Computed values

ThSiSeS₃ (C2); r2SCAN; compression modulus 52 GPa
K₂NaBi (P6₃/mmc); HSE06; compression modulus 14 GPa
Ti₆ON₂ (P-31m); r2SCAN; compression modulus 193 GPa
LiHf₂N₃ (P-3m1); BEEF-vdW; compression modulus 143 GPa